Simulation summary

Mg3 Pd1 Rh2 Sn3 (P-62m, #189) by r²SCAN -> states at the Fermi level per eV per atom of its element (Rh 4d) 0.31, states at the Fermi level per eV per atom of its element (Pd 4d) 0.061, states at the Fermi level per eV per atom of its element (Sn 5s) 0.058, states at the Fermi level per eV per atom of its element (Sn 5p) 0.21
Ti2MoNbC4 (P4mm) by HSE -> density of states within about 0.2 eV of the Fermi level 0.258 states/eV per atom
Na2U(PO4)2 (P-3) by r²SCAN+U -> formation energy -2.80 eV per atom
Al1 Au1 Mo1 Ti1 (Pmmm, #47) by r²SCAN -> absorption of a small sphere in water (400 to 700 nm) 12 μm²/μm³, absorption of a small sphere in water (700 to 1350 nm) 4.2 μm²/μm³
SrZrO3 (strontium zirconium oxide) (R3c, #161) by HSE06+BSE -> binding energy of the lowest direct exciton 0.591 eV, refractive index at 589 nm with excitons 2.115
amorphous Ge29Sb20Se51 by r²SCAN+rVV10 (remark: a learned potential made the glass; its conductivities tend to be high) -> Cahill-Pohl minimum thermal conductivity at 300 K 0.31 W/(m K), Cahill-Pohl minimum thermal conductivity at high temperature 0.32 W/(m K), longitudinal speed of sound 2.54 km/s, transverse speed of sound 1.41 km/s
Ta3Nb3B4 (Amm2) by r²SCAN -> bulk modulus 259 GPa
F3 In2 (C2/m, #12), negative charge carriers (e⁻) by HSE06 + spin-orbit coupling -> Seebeck coefficient at 300 K (doping 1e+18 per cm³) -433 μV/K, Seebeck coefficient at 300 K (doping 1e+19 per cm³) -241 μV/K, Seebeck coefficient at 300 K (doping 1e+20 per cm³) -86 μV/K, Seebeck coefficient at 300 K (doping 1e+21 per cm³) -23 μV/K
Ge2 Mg1 Na4 Se6 (C2, #5) by r²SCAN -> elastic constant (C46) 2.5 GPa
In2 S1 Sn1 (I-42d, #122) by r²SCAN+rVV10 -> mean phonon frequency (In) 107 cm-1, mean phonon frequency (Sn) 123 cm-1, mean phonon frequency (S) 210 cm-1
Sc1 Se2 Y1 (R-3m, #166) by GGA-PBEsol -> lowest optical phonon at the zone centre (negative if imaginary) 84.17 cm⁻¹, resistivity from phonons at 300 K (in the basal plane) 38.46 μΩ cm, resistivity from phonons at 300 K (along c) 36.61 μΩ cm, electron-phonon coupling constant λ 0.828, electrons' mean free path at 300 K 2.943 nm
In1 Mg2 Pt2 (Immm, #71) by r²SCAN -> states at Fermi level with spin-orbit coupling 0.29 per eV per atom
Nb1 Si4 Ti1 (F222, #22) by r²SCAN+rVV10 -> magnetic moment 0.00 μB per atom
In1 O8 V2 Y1 (I-4m2, #119) by r²SCAN (remark: signs depend on the cell's orientation) -> second-harmonic coefficient (d31) -0.14 pm/V
Ag2 Na2 Se4 U1 (C2/m, #12) by r²SCAN -> effective density of valence states at 300 K 7.8e+19 per cm³, distance to the next valence band of its spin 0.37 eV, distance to the valence top of the other spin 0.52 eV
UAg2Ge2 (I4/mmm) by SevenNet-0 (machine-learned potential) -> elastic constant C44 23.83 GPa, Poisson's ratio (Hill average) 0.364, longitudinal speed of sound in a polycrystal 3.406 km/s, transverse speed of sound in a polycrystal 1.573 km/s, elastic Debye temperature 193.8 K
La6As5S (C2/m) by r²SCAN+rVV10 -> permittivity at 633 nm (ε1) 9.2, permittivity at 633 nm (ε2) 7.6
Cu2 Mg1 S2 Se2 Si1 (C2, #5) by r²SCAN -> vibrational free energy (50 K) 39 meV/atom, vibrational free energy (100 K) 35 meV/atom, vibrational free energy (200 K) 18 meV/atom, vibrational free energy (298 K) -9 meV/atom, vibrational free energy (600 K) -134 meV/atom, vibrational free energy (1000 K) -357 meV/atom
Eu1 Ge4 In2 Ir4 (I-42m, #121), at T = 300 K by r²SCAN -> frequency below which heat is carried (50%) 42 cm-1, frequency below which heat is carried (90%) 94 cm-1
Cr1 H1 La1 N2 (P4/mmm, #123) by r²SCAN -> formation energy -0.95 eV per atom
stannite copper cadmium tin sulphide by r²SCAN + spin-orbit coupling (remark: The undoped crystal's own electrons and holes change the coefficient by 10 μV/K or more up to 10¹⁸ per cm³ at 300 K, up to 10¹⁹ at 600 K and up to 10²⁰ at 900 K, and the second set's often at heavier doping and lower temperature too. Those values, of which some even have their sign reversed, hang on the gap, and on giving electrons and holes the same relaxation time. r2SCAN usually makes a gap too narrow. HSE06 gives these bands a gap of 1.07 eV) -> undoped conductivity over relaxation time (a, 300 K) 0.0078 ×10¹⁸ per Ω m s, undoped conductivity over relaxation time (a, 600 K) 0.30 ×10¹⁸ per Ω m s, undoped conductivity over relaxation time (a, 900 K) 1.2 ×10¹⁸ per Ω m s, undoped conductivity over relaxation time (c, 300 K) 0.010 ×10¹⁸ per Ω m s, undoped conductivity over relaxation time (c, 600 K) 0.38 ×10¹⁸ per Ω m s, undoped conductivity over relaxation time (c, 900 K) 1.4 ×10¹⁸ per Ω m s
Ca3 Cu1 Ga3 Ge2 (P-62m, #189) by r²SCAN -> formation energy -0.54 eV per atom
C2 Hf1 Nb1 (R-3m, #166), under biaxial strain of +2% in the (11-20) plane by LDA -> mean Fermi velocity 6.241 10⁵ m/s, energy relative to the unstrained cell 17.91 meV/atom, mean in-plane stress, positive in tension 12.13 GPa
hexagonal Sr3GaN3 (0001) with a cubic LaMg (100) overlayer by r²SCAN+rVV10 -> shortest distance across 2.27 Å, interface dipole 0.53 eV